First-principles data

* ordered Hg0.5Zn0.5Te (space group I-42d), at 1.5 GPa: PET-OMAD-S (machine-learned potential) (remark: without LO-TO splitting) highest zone-center phonon 195 cm-1
* Ca2La (space group C2/m): r²SCAN resistivity times mean free path along worst axis 120 ×10⁻¹⁶ Ω m²
* ordered Hf0.125Ti0.875N (space group Fm-3m): r²SCAN rms displacement along one axis at 0 K (Hf) 0.026 Å, rms displacement along one axis at 0 K (Ti) 0.040 Å, rms displacement along one axis at 0 K (N) 0.049 Å
* cubic F2Sr (space group Fm-3m), (111) surface: r²SCAN surface ionization energy 8.10 eV [experiment: F2Sr (Fm-3m): surface ionisation energy = 10.96 eV (printed as work function, Fermi energy plus half the gap)]
* P63mc GaN(10-10) on I41/amd GdVO4(110): r2SCAN+rVV10 work of separation 1.02 J/m², shortest distance across 1.87 Å, interface dipole -0.780 eV
* Al3Hf3IrSi2 (space group P-62m): r²SCAN mean Bader basin volume (Hf) 14.6 Å³, mean Bader basin volume (Ir) 32.7 Å³, mean Bader basin volume (Al) 7.0 Å³, mean Bader basin volume (Si) 25.4 Å³
* Cs2Pd3S4 (space group Fmmm), (001) surface: r2SCAN+rVV10 surface energy 0.18 J/m2
* BiMgScSe4 (space group P2/m): r2SCAN+rVV10 formation energy -1.20 eV/atom
* W(110)/LaAlO3(10−10) (rhombohedral perovskite structure) interface: r2SCAN+rVV10 spacing 1.49 Å
* wurtz-stannite Cu2ZnSiS4(010)/orthorhombic PbZrO3(011) heterojunction: r2SCAN+rVV10 with HSE06 band edges valence offset (film less substrate) 1.29 eV, conduction offset (film less substrate) 0.456 eV
* LaNi2Si (space group Cmcm): r²SCAN width of hyperbolic range 0.00 eV, mean interband ε2 from 800 to 2500 nm 32
* Mo26Sb (space group Im-3m): LDA magnetic moment 0.00 μB/atom